Computed values

tetragonal Bi2OS2 in P4/nmm / rev-vdW-DF2 / hole effective mass mh* harmonically averaged over directions: 0.214 m_e
monoclinic SrLaI4 in C2/c / r2SCAN + spin-orbit coupling (remark: The undoped crystal's own electrons and holes change the coefficient by 10 μV/K or more up to 10²⁰ per cm³ at 300 K, up to 10²⁰ at 600 K and up to 10²⁰ at 900 K, and the second set's often at heavier doping and lower temperature too. Those values hang on the overlap, and on giving electrons and holes the same relaxation time. r2SCAN can close a real gap) / conductivity-to-relaxation-time ratio (undoped, most conductive direction, 300 K): 120 ×10¹⁸ per Ω m s / conductivity-to-relaxation-time ratio (undoped, most conductive direction, 600 K): 150 ×10¹⁸ per Ω m s / conductivity-to-relaxation-time ratio (undoped, most conductive direction, 900 K): 160 ×10¹⁸ per Ω m s / undoped σ/τ along the second-best conducting axis at 300 K: 0.33 ×10¹⁸ per Ω m s / undoped σ/τ along the second-best conducting axis at 600 K: 0.40 ×10¹⁸ per Ω m s / undoped σ/τ along the second-best conducting axis at 900 K: 0.48 ×10¹⁸ per Ω m s
monoclinic Co4Ni3Cu in P2/m, uniaxial ε_[010] = +2%, ε⊥ = 0 / PBEsol / DOS within ~0.2 eV of EF: 1.105 states/eV per atom / DOS spin polarization near EF: -70.87 % / highest spin magnetic moment among all atomic sites: 1.701 μ_B / strain energy per atom: 5.227 meV/atom / stress along the uniaxial loading direction (positive for tension): 7.622 GPa
Rh6Zn2B in Fm-3m / r2SCAN / Rh 4d partial density of states at the Fermi level per eV per Rh atom: 0.85 / Zn 3d partial density of states at the Fermi level per eV per Zn atom: 0.028 / B 2p partial density of states at the Fermi level per eV per B atom: 0.14
BaPbSn2O6 in Amm2, -1% biaxial strain in the (001) plane / r2SCAN / volume per atom: 14 Å3/atom
tetragonal Y5AuGa2 in I4/mcm / r2SCAN / number of electrons in occupied 4d states per Y atom: 2.0 / occupied Y 4d band center relative to the Fermi level: -1.57 eV / number of electrons in occupied 5d states per Au atom: 9.5 / occupied Au 5d band center relative to the Fermi level: -4.79 eV / number of electrons in occupied 4s states per Ga atom: 1.1 / occupied Ga 4s band center relative to the Fermi level: -6.36 eV
orthorhombic CsP4N7 in Pnma / r2SCAN / constant-volume specific heat (Cv, 298 K): 0.483 J g⁻¹ K⁻¹
Fm-3m Pb(110)/Pbcm TlF(100) / r2SCAN+rVV10 / shortest nearest-neighbour distance across the interface: 3.44 angstrom / interface dipole potential step ΔV: 0.142 eV
orthorhombic Ti5Ru6 in Immm, biaxial ε∥ = +2%, (100) plane / r2SCAN / volume per atom: 15 Å3/atom
monoclinic Cu2ZnGeTe3S in Cm / r2SCAN + spin-orbit coupling (remark: The undoped crystal's own electrons and holes change the coefficient by 10 μV/K or more up to 10¹⁹ per cm³ at 300 K, up to 10²⁰ at 600 K and up to 10²⁰ at 900 K, and the second set's often at heavier doping and lower temperature too. Those values, of which some even have their sign reversed, hang on the overlap, and on giving electrons and holes the same relaxation time. r2SCAN can close a real gap. HSE06 gives these bands a gap of 0.41 eV) / intrinsic Seebeck coefficient at 300 K: 1 μV/K / intrinsic Seebeck coefficient at 600 K: -10 μV/K / intrinsic Seebeck coefficient at 900 K: -10 μV/K
orthorhombic Mg5Ni6Ge in Immm / r2SCAN / principal EFG component Vzz at the Ge site: -1.82 ×10²¹ V/m² / electric field gradient asymmetry η at the germanium nucleus: 0.67 / Ge quadrupolar coupling constant CQ (absolute value): 8.61 MHz / frequency of the uppermost Ge NQR line: 1.38 MHz
tetragonal NaTaO3 in P4/mbm / r2SCAN / NN Ta–O separation: 1.98 angstrom / NN Na–O separation: 2.50 angstrom
tetragonal Au6ZnGe in I4/mmm / r2SCAN / unscreened plasma energy of the conduction electrons: 6.46 eV / smallest principal Drude plasma energy ħω_p: 5.68 eV / −ε′/ε″ (633 nm): 1.1 / αs (opaque sample): 27 % / fraction of daylight transmitted by a 10-nm-thick film: 30 % / hyperbolic bandwidth: 0.00 eV
AuAgIn in I4mm, Mg substituting for In, 20% Mg / LDA / DOS within ~0.4 eV of EF: 0.293 states/eV per atom
triclinic C8H28Cu2N12O6S6 in P-1 / r2SCAN+rVV10 / enthalpy of formation: -0.4 eV atom⁻¹
hexagonal Y2Fe5Ni3B2 in P6mm / r2SCAN (remark: metallic, and in good metals electrons carry most of the heat) / B/G: 1.76 / P-wave velocity VP: 6.16 km/s / vt: 3.51 km/s / average elastic wave velocity vm: 3.90 km/s / Debye characteristic temperature: 495 K / minimal lattice thermal conductivity (k_min): 1.3 W m-1 K-1
CrN in P63/mmc / r2SCAN / enthalpy of formation: -0.6 eV atom⁻¹; vs experimental value: CrN (Fm-3m): formation enthalpy = -123.1 kJ/mol (298 K)
triclinic Fr2(O2)F6 in P1 / r2SCAN / hole effective mass along b: 0.77 m_e
tetragonal Pb3SnSe4(110) surface in P4/mmm, 15.1-Å-thick slab / HSE06 / surface electron affinity: 3.6 eV
Ta8Ru3Cu5 in P4mm / r2SCAN / volume per atom: 15 Å3/atom
monoclinic La5RuAg in C2/c / r2SCAN / La 5d partial density of states at the Fermi level per eV per La atom: 0.91 / La 4f partial density of states at the Fermi level per eV per La atom: 0.10 / Ru 4d partial density of states at the Fermi level per eV per Ru atom: 0.32 / Ag 4d partial density of states at the Fermi level per eV per Ag atom: 0.050
MnPd7Sb2 in I4/mmm / r2SCAN / density of states at the Fermi energy including spin-orbit interaction: 0.31 per eV per atom
Tl2CuRhF6 in Fm-3m / r2SCAN / distance to the convex hull: 41 meV/atom / cohesion energy: 3.68 eV atom⁻¹ / density: 7.92 g cm⁻³ / spin-orbit-corrected formation energy per atom: -1.767 eV atom⁻¹
orthorhombic La4SnBiO in Cmcm / r2SCAN+rVV10 / number of electrons in occupied 5d states per La atom: 1.9 / occupied La 5d band center relative to the Fermi level: -2.00 eV / number of electrons in occupied 4f states per La atom: 0.2 / occupied La 4f band center relative to the Fermi level: -2.05 eV / number of electrons in occupied 5s states per Sn atom: 1.4 / occupied Sn 5s band center relative to the Fermi level: -6.94 eV